First-principles data

At the r²SCAN level, triclinic Pd2Ag5Au2 [P-1, triclinic] shows a partial DOS of Pd 4d states at E_F per eV and Pd atom of 0.29, a partial DOS of Ag 4d states at E_F per eV and Ag atom of 0.043 and a partial DOS of Au 5d states at E_F per eV and Au atom of 0.077.
According to r²SCAN+rVV10, RbLiCd2Cl6 [C2/c] has an average partial charge on rubidium by Bader partitioning of 0.87 e, an average partial charge on lithium by Bader partitioning of 0.90 e, an average partial charge on cadmium by Bader partitioning of 1.19 e and an average partial charge on chlorine by Bader partitioning of -0.69 e.
At the r²SCAN shifted to the HSE06 gap level, orthorhombic BaDy2CuO5 [Pnma, orthorhombic] shows an index of refraction for a-polarized light (589 nm) of 2.09, a n_b(589 nm) of 2.08 and a c-axis refractive index at 589 nm of 1.98.
According to r²SCAN, monoclinic CoPt8Cu2 [C2/m, monoclinic] has a mean Co Bader volume of 9.7 Å^3, a mean Pt Bader volume of 16.0 Å^3 and a mean Cu Bader volume of 10.2 Å^3.
According to r²SCAN, CaRhPd [Imma] has an interband contribution to ε_2 at 0.5 eV of 64, an interband contribution to ε_2 at 0.75 eV of 49, an interband contribution to ε_2 at 1 eV of 49, an interband contribution to ε_2 at 1.25 eV of 40, an interband contribution to ε_2 at 1.5 eV of 30 and an interband contribution to ε_2 at 2 eV of 16.
At the r²SCAN level, Al2O3 covered by crystalline MoZrC2 (remark: a learned potential made the glass) shows a vacuum work function of the separated metal slab of 3.441 eV and an unrelaxed work of separation of 1.492 J/m².
According to r²SCAN+rVV10, 1T-HfTe2 [P-3m1] has a vib. free energy (50 K) of 18 meV atom⁻¹, a vib. free energy (100 K) of 11 meV atom⁻¹, a vib. free energy (200 K) of -17 meV atom⁻¹, a vib. free energy (298 K) of -58 meV atom⁻¹, a vib. free energy (600 K) of -226 meV atom⁻¹ and a vib. free energy (1000 K) of -509 meV atom⁻¹.
At the r²SCAN level, tetragonal Ba2Au3Ga4Ge [P-4m2, tetragonal] shows a reflectance at a wavelength of 450 nm of 54 %, a reflectance at a wavelength of 550 nm of 57 %, a reflectance at a wavelength of 633 nm of 61 % and a reflectance at a wavelength of 650 nm of 61 %.
At the HSE06 + spin-orbit coupling level, holes in Ba5Ti2N6 [P-1] shows an absolute Seebeck coefficient S(T = 600 K) at doping level N = 1e+18 cm⁻³ of 753 uV/K, an absolute Seebeck coefficient S(T = 600 K) at doping level N = 1e+19 cm⁻³ of 555 uV/K, an absolute Seebeck coefficient S(T = 600 K) at doping level N = 1e+20 cm⁻³ of 356 uV/K and an absolute Seebeck coefficient S(T = 600 K) at doping level N = 1e+21 cm⁻³ of 156 uV/K.
According to SevenNet-0 (machine-learned potential), SnGeSTe [Cm] (remark: doubtful: it relaxed to a cell whose proportions differ from the given one's by over 8%) has a minimum optical phonon frequency ω_min at the Γ point (imaginary modes negative) of 35.76 1/cm.
According to r²SCAN+rVV10, hexagonal AgTaS2 [P63mc, hexagonal] has a ρ of 8.22 g cm⁻³, an energy relative to the most stable decomposition products of 48 meV atom⁻¹ and a cohesive energy of 5.29 eV atom⁻¹.
According to r²SCAN, Bi2MgTiO6 [R3] has a shear modulus of 43.8 GPa, an E-modulus of 115 GPa, a lateral contraction ratio ν of 0.31, a ρ of 7.72 g cm⁻³, a bulk modulus B of 94.6 GPa and a universal elastic anisotropy (A_U) of 2.7.